Computed values

ScTiNi2Sn2 (R3m, #160); DFT-r2SCAN; unit cell volume (hexagonal axes) 327.1 Å³; number of formula units Z 3
Rh4CoNiAl6 (C2/m, #12); MACE-MPA-0 (machine-learned potential); unit cell volume 312.9 Å³; number of atoms in the cell 24
HgTeSe2 (C2/m, #12); HSE06+D3; unit cell volume (8 atoms) 207.3 Å³; volume per atom 25.91 Å³
Ba2CdTeO6 (R-3, #148); r2SCANh; unit cell volume (hexagonal axes) 436.5 Å³; number of atoms in the cell 30
In5NP2As2 (R3m, #160); PET-OMAD-S (machine-learned potential); unit cell volume (hexagonal axes) 732.0 Å³; number of formula units Z 3; volume per atom 24.40 Å³
CsRbCd2SbAs (P4mm, #99); DFT-HSE06; unit cell volume 201.8 Å³; number of formula units Z 1
Ta3W2CN4 (P3m1, #156); PET-OMat-S (machine-learned potential); unit cell volume (Z = 1) 108.0 Å³
W2CoPtNi2 (P4mm, #99); PET-OMat-S (machine-learned potential); unit cell volume 79.91 Å³; number of atoms in the cell 6
NaSbSe2 (R-3m, #166); DFT-HSE06; unit cell volume (hexagonal axes) 308.7 Å³; number of formula units Z 3
Na2FeF4 (Cm, #8); r2SCAN+rVV10; unit cell volume (14 atoms) 183.8 Å³
Ag3AsS4 (I-42m); PET-MAD-S 1.6 (machine-learned potential); unit cell volume (Z = 2) 365.2 Å³
CsSnTlCl6 (P312); DFT-PBEsol; unit cell volume (Z = 1) 328.5 Å³
shandite-type Pd3Tl2S2; r2SCAN+rVV10; unit cell volume (hexagonal axes, 21 atoms) 414.5 Å³
Fr2RaSrBi2 (Pmc2_1, #26); r2SCAN+rVV10; unit cell volume (Z = 2) 594.7 Å³
KLa2NiO5 (P21/c); r2SCAN+U; unit cell volume 269.1 Å³; number of formula units Z 2
InGaNAs (Pm, #6); DFT-PBE; unit cell volume 153.6 Å³; number of atoms in the cell 8; volume per atom 19.20 Å³